DFT results

ordered Pd₂Sn₀.₅Ge₀.₅ (Pnma, no. 62) by DFT-r2SCAN -> field gradient Vzz (Sn) 12.8 ×10²¹ V/m², field gradient's asymmetry (Sn) 0.40, field gradient Vzz (Ge) -2.57 ×10²¹ V/m², field gradient's asymmetry (Ge) 0.54, quadrupole coupling size (Ge) 12.2 MHz, highest NQR line (Ge) 1.98 MHz
NbMn₂Pt (P4/mmm, no. 123) by DFT-r2SCAN -> field gradient Vzz (Nb) 1.51 ×10²¹ V/m², field gradient's asymmetry (Nb) 0.00, quadrupole coupling size (Nb) 11.7 MHz, highest NQR line (Nb) 1.95 MHz, field gradient Vzz (Mn) 1.33 ×10²¹ V/m², field gradient's asymmetry (Mn) 0.94
Rh₂SnAs (Pmn2₁, no. 31) by DFT-r2SCAN -> field gradient Vzz (Sn) -12.1 ×10²¹ V/m², field gradient's asymmetry (Sn) 0.97, field gradient Vzz (As) -6.92 ×10²¹ V/m², field gradient's asymmetry (As) 0.77, quadrupole coupling size (As) 52.0 MHz, highest NQR line (As) 28.4 MHz
PdCu₆Ag (P4/mmm, no. 123) by DFT-r2SCAN -> field gradient Vzz (Pd) -0.04 ×10²¹ V/m², field gradient's asymmetry (Pd) 0.00, quadrupole coupling size (Pd) 0.646 MHz, highest NQR line (Pd) 0.194 MHz
DyH2I (R-3m) by r²SCAN+rVV10 -> field gradient Vzz (I) 11.1 ×10²¹ V/m², field gradient's asymmetry (I) 0.00, quadrupole coupling size (I) 185 MHz, highest NQR line (I) 55.6 MHz
SrLa2Ag2Al7 (R-3m) by DFT-r2SCAN -> field gradient Vzz (Sr) 3.63 ×10²¹ V/m², field gradient's asymmetry (Sr) 0.00, quadrupole coupling size (Sr) 26.8 MHz, highest NQR line (Sr) 4.46 MHz, field gradient Vzz (La) -0.79 ×10²¹ V/m², field gradient's asymmetry (La) 0.00
Hf4AuC2Sb (P-6m2) by DFT-r2SCAN -> field gradient Vzz (Sb) -23.2 ×10²¹ V/m², field gradient's asymmetry (Sb) 0.00, quadrupole coupling size (Sb) 305 MHz, highest NQR line (Sb) 91.5 MHz
CaCd₂TeO₆ (P2₁/c, no. 14) by DFT-r2SCAN -> field gradient Vzz (Te) -3.49 ×10²¹ V/m², field gradient's asymmetry (Te) 0.60
AgZn₄Ga₃ (C2/m, no. 12) by DFT-r2SCAN -> field gradient Vzz (Ag) -6.00 ×10²¹ V/m², field gradient's asymmetry (Ag) 0.52
Mg₂Hf₂Ir₃ (R3̄m, no. 166) by DFT-r2SCAN -> field gradient Vzz (Mg) -1.51 ×10²¹ V/m², field gradient's asymmetry (Mg) 0.00, quadrupole coupling size (Mg) 7.26 MHz, highest NQR line (Mg) 2.18 MHz, field gradient's asymmetry (Hf) 0.00
CaRu₂Sb₂ (I4/mmm, no. 139) by DFT-r2SCAN -> field gradient Vzz (Ca) -1.88 ×10²¹ V/m², field gradient's asymmetry (Ca) 0.00, quadrupole coupling size (Ca) 1.86 MHz, highest NQR line (Ca) 0.398 MHz, field gradient Vzz (Ru) 0.25 ×10²¹ V/m², field gradient's asymmetry (Ru) 0.00
TiVS2 (Pmma) by DFT-r2SCAN -> field gradient Vzz (Ti) -3.59 ×10²¹ V/m², field gradient's asymmetry (Ti) 0.83, quadrupole coupling size (Ti) 21.4 MHz, highest NQR line (Ti) 4.25 MHz, field gradient Vzz (V) 1.54 ×10²¹ V/m², field gradient's asymmetry (V) 0.26
TlAg₂AsCl₆ (R3, no. 146) by r²SCAN+rVV10 -> field gradient Vzz (Tl) 2.05 ×10²¹ V/m², field gradient's asymmetry (Tl) 0.00, field gradient Vzz (As) -1.53 ×10²¹ V/m², field gradient's asymmetry (As) 0.00, quadrupole coupling size (As) 11.5 MHz, highest NQR line (As) 5.75 MHz
Sn₂MoF₈ (P1̄, no. 2) by r²SCAN+U+rVV10 -> field gradient Vzz (Sn) -23.1 ×10²¹ V/m², field gradient's asymmetry (Sn) 0.13, field gradient Vzz (Mo) -11.0 ×10²¹ V/m², field gradient's asymmetry (Mo) 0.39, quadrupole coupling size (Mo) 5.87 MHz, highest NQR line (Mo) 1.71 MHz
UFeAs (C2/m, no. 12) by DFT-r2SCAN -> field gradient Vzz (Fe) 11.0 ×10²¹ V/m², field gradient's asymmetry (Fe) 0.12, field gradient Vzz (As) -3.33 ×10²¹ V/m², field gradient's asymmetry (As) 0.39, quadrupole coupling size (As) 25.1 MHz, highest NQR line (As) 12.9 MHz
CsThS₃ (C2/m, no. 12) by r²SCAN+rVV10 -> field gradient Vzz (Cs) -11.4 ×10²¹ V/m², field gradient's asymmetry (Cs) 0.81, quadrupole coupling size (Cs) 0.947 MHz, highest NQR line (Cs) 0.189 MHz, field gradient Vzz (Th) -13.3 ×10²¹ V/m², field gradient's asymmetry (Th) 0.66
Zn₂FeSbO₆ (R3, no. 146) by r²SCAN+U -> field gradient Vzz (Fe) 0.78 ×10²¹ V/m², field gradient's asymmetry (Fe) 0.03, field gradient Vzz (Sb) 0.67 ×10²¹ V/m², field gradient's asymmetry (Sb) 0.01, quadrupole coupling size (Sb) 8.77 MHz, highest NQR line (Sb) 2.63 MHz
LiPd3Ga (Cmcm) by DFT-r2SCAN -> field gradient Vzz (Li) -0.03 ×10²¹ V/m², field gradient Vzz (Ga) -0.48 ×10²¹ V/m², field gradient's asymmetry (Ga) 0.32, quadrupole coupling size (Ga) 2.00 MHz, highest NQR line (Ga) 1.02 MHz
TaRuRhPt (Pmmm, no. 47) by DFT-r2SCAN -> field gradient Vzz (Ta) -1.28 ×10²¹ V/m², quadrupole coupling size (Ta) 98.5 MHz, field gradient Vzz (Ru) -3.84 ×10²¹ V/m²
Tl₂Pb₃I₈ (C2/m, no. 12) by r²SCAN+rVV10 -> field gradient Vzz (Tl) -5.90 ×10²¹ V/m², field gradient's asymmetry (Tl) 0.42
Ti₃AuC (Cmcm, no. 63) by DFT-r2SCAN -> field gradient Vzz (C) 0.30 ×10²¹ V/m²
Ti₆VGa₅ (P2/m, no. 10) by DFT-r2SCAN -> field gradient Vzz (V) -1.45 ×10²¹ V/m², field gradient's asymmetry (V) 0.88, quadrupole coupling size (V) 1.82 MHz, highest NQR line (V) 0.359 MHz
Ca5Sn2As6 (Pbam) by r²SCAN+rVV10 -> field gradient Vzz (Sn) -5.29 ×10²¹ V/m², field gradient's asymmetry (Sn) 0.08
K₂Cu₂HfSe₄ (C2/m, no. 12) by DFT-r2SCAN -> field gradient Vzz (K) -1.22 ×10²¹ V/m², field gradient's asymmetry (K) 0.03, quadrupole coupling size (K) 1.78 MHz, highest NQR line (K) 0.890 MHz, field gradient Vzz (Cu) 1.40 ×10²¹ V/m², field gradient's asymmetry (Cu) 0.78
La₃Ru₂Ag (P4/mmm, no. 123) by DFT-r2SCAN -> field gradient Vzz (Ru) 2.59 ×10²¹ V/m², field gradient's asymmetry (Ru) 0.00, quadrupole coupling size (Ru) 28.9 MHz, highest NQR line (Ru) 8.66 MHz, field gradient Vzz (Ag) 2.82 ×10²¹ V/m², field gradient's asymmetry (Ag) 0.00
TaPdP₂ (Pnma, no. 62) by DFT-r2SCAN -> field gradient Vzz (Ta) 5.39 ×10²¹ V/m², field gradient's asymmetry (Ta) 0.59, quadrupole coupling size (Ta) 413 MHz, highest NQR line (Ta) 85.3 MHz
CuMgSbSe₃ (P2₁/m, no. 11) by DFT-r2SCAN -> field gradient Vzz (Cu) 9.31 ×10²¹ V/m², field gradient's asymmetry (Cu) 0.30, quadrupole coupling size (Cu) 49.5 MHz, highest NQR line (Cu) 25.1 MHz, field gradient Vzz (Mg) -2.38 ×10²¹ V/m², field gradient's asymmetry (Mg) 0.09
La₄GaSbN (Cmcm, no. 63) by r²SCAN+rVV10 -> field gradient Vzz (Ga) -1.06 ×10²¹ V/m², field gradient's asymmetry (Ga) 0.30, quadrupole coupling size (Ga) 4.40 MHz, highest NQR line (Ga) 2.23 MHz, field gradient Vzz (Sb) -9.38 ×10²¹ V/m², field gradient's asymmetry (Sb) 0.33
ZrPt6Zn5 (Cmmm) by DFT-r2SCAN -> field gradient Vzz (Zr) -5.50 ×10²¹ V/m², field gradient's asymmetry (Zr) 0.45, quadrupole coupling size (Zr) 23.4 MHz, highest NQR line (Zr) 6.78 MHz
Na₂InVBr₆ (P1, no. 1) by r²SCAN+U+rVV10 -> field gradient Vzz (In) 0.95 ×10²¹ V/m², field gradient's asymmetry (In) 0.16, quadrupole coupling size (In) 17.8 MHz, highest NQR line (In) 2.96 MHz, field gradient Vzz (V) 6.41 ×10²¹ V/m², field gradient's asymmetry (V) 0.51
YPt4In4 (P63/mmc) by DFT-r2SCAN -> field gradient Vzz (Y) -2.64 ×10²¹ V/m², field gradient's asymmetry (Y) 0.00
YMg₂Cu₂ (I4/mmm, no. 139) by DFT-r2SCAN -> field gradient Vzz (Cu) -2.55 ×10²¹ V/m², field gradient's asymmetry (Cu) 0.00, quadrupole coupling size (Cu) 13.6 MHz, highest NQR line (Cu) 6.79 MHz